Simulation summary

Task: estimate the r²SCAN+D4 result for copper-site gold (Au_Cu) (site 3 of 3) in Sr5Cu3 (No. 69) (on 1 of 12 sublattice sites).
Answer: average DOS within approximately ±0.4 eV of the Fermi level 0.662 states/eV per atom